DFT results

DFT-PBEsol run on Y3HgTe2 (Immm) finished: logarithmic mean energy of the phonons that couple = 9.4 meV, product of λ and the phonons' mean square energy = 40 meV²
DFT-PBEsol run on Mg6Ca6Ba (Immm) finished: logarithmic mean energy of the phonons that couple = 10.3 meV, product of λ and the phonons' mean square energy = 71 meV²